First-principles data

With PET-OMat-S (machine-learned potential), we obtain for RbNa<sub>2</sub>TaSe<sub>4</sub> [I-42m] a volume per atom of 33.1 Å^3/atom.